First-principles data

r²SCAN gives Cu7Te [Fm-3m, No. 225] a unit-cell volume of 419.4 Å³ and a number of formula units Z of 4.
HSE predicts that Hf2Ti2NbN5 [R-3m] has a unit-cell volume (hexagonal axes, Z = 3) of 315.1 Å³ and a volume per atom of 10.50 Å³.
GGA-PBEsol predicts that Zr4CN2O [Cmmm, No. 65] has a unit-cell volume (16 atoms) of 193.1 Å³.
revPBE+D3 gives orthorhombic perovskite CaZrO3 a unit-cell volume of 257.4 Å³ and a number of atoms in the cell of 20.
PET-OMat-S+D3(BJ) (machine-learned potential) predicts that MgIn2Se4 [I-42m, No. 121] has a unit-cell volume (14 atoms) of 389.0 Å³.
r²SCAN predicts that CuInGeSiAs4 [I-4, No. 82] has a unit-cell volume of 365.1 Å³ and a number of atoms in the cell of 16.
r2SCAN+rVV10 gives Ga12SbAs2P9 [I222, No. 23] a unit-cell volume (48 atoms) of 1011 Å³ and a volume per atom of 21.07 Å³.
r²SCAN gives HfMoO5 [Cm, No. 8] a unit-cell volume (14 atoms) of 198.4 Å³ and a volume per atom of 14.17 Å³.
HISS predicts that Li2CdSnSe4 [I-42m, No. 121] has a unit-cell volume (Z = 2) of 412.9 Å³ and a volume per atom of 25.80 Å³.
BEEF-vdW gives MgHgZn2Te4 [Cm] a unit-cell volume (16 atoms) of 533.2 Å³.
r2SCAN+rVV10 gives Rb2Si3Cl14 [P-42m] a unit-cell volume of 661.0 Å³ and a number of atoms in the cell of 19.
r²SCAN gives Ti4Ta3Mn [Im-3m, No. 229] a unit-cell volume of 272.8 Å³ and a number of formula units Z of 2.
PET-OMat-S+D3(BJ) (machine-learned potential) gives Na2SnF6 [P-31m, No. 162] a unit-cell volume of 125.2 Å³ and a number of formula units Z of 1.
HSE06+D3 gives AuCN [R3m] a unit-cell volume (hexagonal axes) of 186.7 Å³ and a number of atoms in the cell of 9.
HSEsol gives HfCu3Se2S2 [Cmm2, No. 35] (remark: doubtful: it relaxed to a cell whose proportions differ from the given one's by over 8%) a unit-cell volume of 344.0 Å³, a number of atoms in the cell of 16 and a volume per atom of 21.50 Å³.
MACE-MPA-0 (machine-learned potential) gives V2FePt5 [Cmmm, No. 65] a unit-cell volume (Z = 2) of 233.1 Å³ and a volume per atom of 14.57 Å³.
HSE gives AgAlS2 [R-3m] a unit-cell volume (hexagonal axes) of 237.2 Å³ and a number of atoms in the cell of 12.
PET-OMat-S (machine-learned potential) gives TiPt3Al2 [P-3m1, No. 164] a unit-cell volume of 91.55 Å³, a number of formula units Z of 1 and a volume per atom of 15.26 Å³.
r2SCAN+rVV10 predicts that Ca4Au3Zn [Pmm2] has a unit-cell volume of 199.9 Å³, a number of atoms in the cell of 8 and a volume per atom of 24.99 Å³.
HISS predicts that Chevrel-phase Mo3Te4 has a unit-cell volume (hexagonal axes) of 1080 Å³ and a number of formula units Z of 6.
r2SCAN+rVV10 predicts that AgPbBr3 [R-3, No. 148] has a unit-cell volume (hexagonal axes, Z = 6) of 935.4 Å³.
r²SCAN gives Mg3Y2Co2 [Cmmm] a unit-cell volume of 301.8 Å³ and a number of atoms in the cell of 14.
rev-vdW-DF2 gives P [P42/mnm, No. 136] (remark: doubtful) a unit-cell volume of 71.32 Å³ and a number of atoms in the cell of 4.
r²SCAN predicts that YZnGa3 [I4mm, No. 107] has a unit-cell volume (Z = 2) of 184.6 Å³.
PET-OMAD-S (machine-learned potential) predicts that Au4Ag [Immm] has a unit-cell volume of 168.8 Å³ and a number of atoms in the cell of 10.
MS-PBEl predicts that Os6AlSi [P4/mmm] has a unit-cell volume of 110.5 Å³ and a number of atoms in the cell of 8.
GGA-PBEsol gives In2Bi [Fm-3m, No. 225] a unit-cell volume of 399.8 Å³ and a number of formula units Z of 4.
rev-vdW-DF2 predicts that 1T-ZrS2 has a unit-cell volume of 67.17 Å³ and a number of formula units Z of 1.
GGA-PBE gives MgFe6GaGe5 [P-6m2] a unit-cell volume of 176.7 Å³ and a number of formula units Z of 1.
LDA gives WAs2 [C2/m, No. 12] a unit-cell volume of 196.8 Å³ and a number of formula units Z of 4.
PBE+D3(BJ) gives wurtzite ZnSe a unit-cell volume of 90.29 Å³, a number of formula units Z of 2 and a volume per atom of 22.57 Å³.
PET-MAD-S 1.6+D3(BJ) (machine-learned potential) predicts that Hf5S8Se2 [C2/m, No. 12] has a unit-cell volume of 688.5 Å³ and a number of formula units Z of 2.